Calculated properties

At the r2SCAN+U level, YBi3O6 (Ia-3, #206) shows a cell volume V (Z = 8) of 1321 Å³.
According to PBE, ScNb9 (P4/mmm, #123) has a unit cell volume (10 atoms) of 186.8 Å³.
At the r2SCAN level, NiAlGe2 (P-3m1, #164) shows a unit-cell volume (80 atoms) of 1392 Å³.
At the PBEsol level, ZrIrAl (P-62m, #189) shows a unit cell volume of 153.3 Å³ and a number of atoms in the cell of 9.
According to vdW-DF3-opt1, NaAgTa2N4 (I-4) has a unit cell volume (16 atoms) of 237.7 Å³.
According to PBEsol, Ta2Ir5Mn (Amm2, #38) has a conventional cell volume of 231.1 Å³ and a number of atoms in the cell of 16.
According to r2SCAN, ordered Hg0.8Zn0.2Se0.4Te0.6 (R3m, #160) has a cell volume (hexagonal axes, 30 atoms) of 952.2 Å³.
According to r2SCAN+rVV10, ordered Sr0.5Ca0.5Se (R-3m, #166) has a volume of the unit cell (hexagonal axes) of 336.5 Å³ and a number of atoms in the cell of 12.
At the PBE level, Ti3VSi4 (Pmmm, #47) shows a conventional cell volume of 114.4 Å³ and a number of formula units Z of 1.
At the HSEsol level, Cd2Zn2TeSe3 (C2) shows a cell volume of 421.3 Å³ and a number of formula units Z of 2.
At the r2SCAN level, ZnTe (F-43m) shows a unit cell volume of 228.3 Å³ and a number of atoms in the cell of 8.
At the r2SCAN level, Ga2Al3 (R-3m, #166) shows a unit cell volume (hexagonal axes) of 245.7 Å³, a number of formula units Z of 3 and a volume per atom of 16.38 Å³.
At the LDA level, KCuF6 (R-3, #148) shows a conventional cell volume (hexagonal axes) of 274.7 Å³ and a number of formula units Z of 3.
At the PBEsol level, defect chalcopyrite ZnIn2Te4 shows a unit-cell volume of 458.2 Å³ and a number of atoms in the cell of 14.
At the HSE06 level, TaTi3Mo2 (P4/mmm, #123) shows a unit cell volume (6 atoms) of 99.26 Å³.
According to r2SCAN+rVV10, YVO4 (I41/amd) has a volume of the unit cell of 316.6 Å³ and a number of atoms in the cell of 24.
At the PBE level, tau-boride Ni21B6Sb2 shows a volume of the conventional unit cell (116 atoms) of 1181 Å³ and a volume per atom of 10.18 Å³.
At the r2SCAN level, Ti9Sn4C6 (P-3m1, #164) shows a volume of the unit cell of 264.7 Å³, a number of formula units Z of 1 and a volume per atom of 13.93 Å³.
According to SevenNet-0 (machine-learned potential), CaCoNiSi2 (P42/mmc) has a unit-cell volume (10 atoms) of 151.6 Å³.
According to r2SCAN, ScMoO4 (Pbcn) has a cell volume V (24 atoms) of 275.8 Å³ and a volume per atom of 11.49 Å³.
According to PBEsol+U, Sr2ZrNbO6 (Fm-3m, #225) has a conventional cell volume of 541.2 Å³ and a number of atoms in the cell of 40.
According to r2SCAN, LaAuPb (F-43m) has a conventional cell volume (12 atoms) of 351.0 Å³.
At the r2SCAN+rVV10 level, Ti4Al3 (P6/mmm, #191) shows a unit cell volume (Z = 1) of 112.5 Å³.
At the LDA level, ScInGa4Al6N12 (P1, #1) shows a conventional cell volume (Z = 1) of 268.2 Å³ and a volume per atom of 11.18 Å³.
According to r2SCAN+rVV10, AuTaSe (P4/nmm) has a unit cell volume (6 atoms) of 113.3 Å³.
According to r2SCAN, MoP4 (C2/c) has a volume of the conventional unit cell of 325.8 Å³ and a number of atoms in the cell of 20.
At the r2SCAN level, Y2Mn3NiSi4 (P-4m2, #115) (remark: doubtful) shows a unit cell volume of 157.9 Å³, a number of formula units Z of 1 and a volume per atom of 15.79 Å³.
According to non-SCC DFTB (tight binding), BN (F-43m) has a unit cell volume (8 atoms) of 50.76 Å³ and a volume per atom of 6.346 Å³.
At the r2SCAN level, Tl3NbTe4 (I-43m, #217) shows a unit cell volume of 590.6 Å³ and a number of formula units Z of 2.
At the HSE06 level, TaPd3 (R-3m, #166) shows a unit cell volume (hexagonal axes) of 182.6 Å³, a number of formula units Z of 3 and a volume per atom of 15.22 Å³.
According to HSE06, Sr2LiAgIn4Si2 (Amm2, #38) has a cell volume V (20 atoms) of 484.3 Å³.
According to HSE06, ordered InAs0.5P0.5 (Pmn2_1, #31) has a cell volume V (8 atoms) of 216.3 Å³.